Simulation summary

Within GGA-PBE, Au<sub>3</sub>Ba<sub>2</sub>K (P-3m1, no. 164) is found to have a conventional cell volume (Z = 1) of 193.3 Å³.

Within r2SCAN-L, Sn<sub>2</sub>GeSi (Pmm2, no. 25) is found to have a unit cell volume of 112.2 Å³ and a number of formula units Z of 1.

Within vdW-DF2, CaSrF<sub>4</sub> (I4<sub>1</sub>/amd, no. 141) is found to have a unit cell volume of 377.2 Å³ and a number of atoms in the cell of 24.

GaAlAsBi (P3m1, no. 156) was studied in GGA-PBEsol, where its volume of the unit cell (Z = 1) equals 108.0 Å³.

Zn2SnGeN4 (Pc) was studied in r²SCAN, where its cell volume equals 198.1 Å³ and its number of atoms in the cell equals 16.

CrHf<sub>3</sub>Ta<sub>2</sub>N<sub>6</sub> (C2/m, no. 12) was studied in GGA-PBEsol, where its unit cell volume (Z = 2) equals 258.5 Å³.

Within r²SCAN, Co<sub>4</sub>SiGe<sub>3</sub> (R3, no. 146) is found to have a unit cell volume (hexagonal axes, 24 atoms) of 279.1 Å³.

Within GGA-PBE, AlCrF5 (C2/c) is found to have a cell volume V of 361.8 Å³, a number of atoms in the cell of 28 and a volume per atom of 12.92 Å³.

Within LDA, ScBrI<sub>2</sub> (Cm, no. 8) is found to have a volume of the unit cell (Z = 2) of 309.5 Å³.

Tc<sub>2</sub>NbSb (Fm-3m, no. 225) was studied in r²SCAN, where its volume of the conventional unit cell (16 atoms) equals 259.2 Å³ and its volume per atom equals 16.20 Å³.

Within GGA-PBEsol, WYN<sub>2</sub> (Pnma, no. 62) is found to have a cell volume of 187.2 Å³, a number of atoms in the cell of 16 and a volume per atom of 11.70 Å³.

Ti3Se4 (P63/m) was studied in r²SCAN, where its unit-cell volume equals 305.3 Å³, its number of atoms in the cell equals 14 and its volume per atom equals 21.81 Å³.